Computed values

Calculations on C16H14N2OS (P21) with r2SCAN+rVV10 yield a conduction-band density-of-states effective mass of 13 m0, an effective DOS Nc (T = 300 K) of 1.1e+21 cm^-3, an energy separation between the two lowest conduction bands of 0.00 eV, a mh* of 3.4 m0, a valence-band density-of-states effective mass of 4.0 m0 and a valence band effective density of states Nv at 300 K of 2e+20 cm^-3.
Calculations on RhPd7Cu4 intermetallic (P-1) with r2SCAN meta-GGA yield a N(EF) of 0.92 per eV per atom.
With r2SCAN+rVV10 with HSE06 band edges, we obtain for an orthorhombic W2C(101)/orthorhombic Pb3O4(110) Schottky contact (remark: this method failed a lab check: a barrier's change between two metals on one substrate) a Schottky barrier Φn of 0.299 eV and a Schottky barrier Φp of 1.44 eV.
With DFT (PBEsol), we obtain for the tungsten aluminum germanide WAlGe (I4mm) a volume per atom of 14.9 Å^3/atom.
Calculations on cubic BaZrO3(100) on top of tetragonal ZrO2(001) with r2SCAN+rVV10 with HSE06 band edges yield a valence-band edge of BaZrO3 above that of ZrO2 of 1.69 eV and a conduction-band edge of BaZrO3 above that of ZrO2 of 0.673 eV.
Calculations on BaPbF6 (barium hexafluoroplumbate(IV)) (R-3m) with r2SCAN with spin–orbit coupling yield a valence-band spin splitting of 0.00 meV, a linear spin-splitting coefficient for holes of 0.00 eV Å, a spin splitting of the conduction band of 0.00 meV and a spin-splitting parameter α of the conduction band of 0.00 eV Å.
Calculations on the S 2p3/2 level in Te2SO7 (Pmn21) with HSE06 hybrid DFT yield a BE relative to the VBM of 165.41 eV.
With r2SCAN meta-GGA, we obtain for CaMgAg intermetallic (Pnma) a temperature coefficient of resistivity at 300 K of 0.36 % per K, a resistivity ρ at T = 77 K of 2.1 micro-ohm cm, a 8 nm wire resistivity at 300 K along the best of three axes of 20 micro-ohm cm, a current-weighted carrier mean free path ℓ (300 K) of 13 nm, a Drude lifetime τD at T = 300 K of 18 fs and an electron thermal conductivity ke at 300 K (WF law) of 60 W/mK.
With r2SCAN with spin–orbit coupling, we obtain for p-type transport in cesium magnesium hydride Cs4Mg3H10 (Cmce) a thermoelectric power at 300 K and a carrier density of 1e+18 cm⁻³ of 652 μV K⁻¹, a thermoelectric power at 300 K and a carrier density of 1e+19 cm⁻³ of 454 μV K⁻¹, a thermoelectric power at 300 K and a carrier density of 1e+20 cm⁻³ of 260 μV K⁻¹ and a thermoelectric power at 300 K and a carrier density of 1e+21 cm⁻³ of 99 μV K⁻¹.
Calculations on Cs2TlCl3 (Immm) (-1.5% biaxial strain in the (001) plane) with r2SCAN meta-GGA yield a volume per atom of 38.9 Å^3/atom.
Calculations on Ti4V2Mo5 intermetallic (P-1) with r2SCAN meta-GGA yield a single-crystal elastic constant C24 of 3.0 GPa, a single-crystal elastic constant C25 of -12.1 GPa, a single-crystal elastic constant C26 of -8.3 GPa, a single-crystal elastic constant C34 of 8.2 GPa, a single-crystal elastic constant C35 of 10.3 GPa and a single-crystal elastic constant C36 of 6.8 GPa.
Calculations on ScNb2Rh9 intermetallic (P4/mmm) with r2SCAN meta-GGA yield a zz component of the Sc electric-field-gradient tensor in its principal axis system of 0.47 ×10²¹ V/m², an EFG asymmetry parameter η at the Sc site of 0.00, a magnitude of CQ(Sc) of 2.50 MHz, a highest-frequency Sc NQR line of 0.535 MHz, a zz component of the Nb electric-field-gradient tensor in its principal axis system of -0.45 ×10²¹ V/m² and an EFG asymmetry parameter η at the Nb site of 0.00.